C₂₄H₃₂N₈O₆S₂ (P1̄) by r2SCAN+rVV10 shifted to the HSE06 gap -> refractive index at 589 nm in a direction 33° from the b axis 1.62, RI at 589 nm (vibration direction 45° from a) 1.79, refractive index (589 nm, 44° from c) 1.87
Hg₂BeTe₃ (Cmc2₁) by DFT (r2SCAN) -> total magnetic moment per atom 0.00 μ_B/atom
Pbam PbZrO₃(011)/I4₁/a BaMoO₄(101) heterojunction by r2SCAN+rVV10 with HSE06 band edges -> ΔE_v (film relative to the substrate) 1.44 eV, ΔE_c (film relative to the substrate) -0.55 eV
Rh₂VAl (P4/mmm) by r2SCAN + spin-orbit coupling -> magnetic anisotropy energy density 0.24 MJ/m³, MCA energy 0.082 meV per magnetic atom
non-crystalline Hf₀.₉₁Zr₀.₀₉O₁.₁₀₆N₀.₅₉₆ by r2SCAN with HSE06's shift (remark: a learned potential made the glass) -> calculated optical band gap (Tauc) 3.476 eV, index of refraction at 633 nm 2.393
sinoite (Si₂N₂O), F(O)-V(Si) associate by DFT (r2SCAN) -> (−1/−2) thermodynamic transition level above the valence band edge 2.19 eV
Rb4ScPa3Te8 (R-3m) by r2SCAN+rVV10 -> Rb 4p orbital occupancy per atom 6.0, rubidium 4p band centre (filled states only, valence band top at zero) -12.72 eV, Sc 3d orbital occupancy per atom 1.7, scandium 3d band centre (filled states only, valence band top at zero) -3.02 eV, Pa 6d orbital occupancy per atom 2.6, Pa 5f orbital occupancy per atom 1.9
SrSnSb (Cmcm) by r2SCAN+rVV10 -> ΔE_f -0.67 eV/atom
Ca3Mg6Si5 (P4mm) by DFT (r2SCAN) -> ΔE_f -0.36 eV/atom
ordered SnSe₀.₅Te₀.₅, atomically thin sheet, ε_biax = +2% in plane by DFT (LDA) -> average electron effective mass 0.19 m₀
AlSiTe₃ (P3̄1m) by r2SCAN+rVV10 -> lowest zone-center optical phonon frequency (negative if imaginary) 68.92 cm⁻¹
Ca₃Ga₂Cl₈ (C2/m) by r2SCAN+rVV10 -> zz component of the Ga electric-field-gradient tensor in its principal axis system -0.58 ×10²¹ V/m², Ga quadrupolar asymmetry parameter η_Q 0.03, Ga NQCC (absolute value) 2.40 MHz, max. NQR freq. (Ga) 1.20 MHz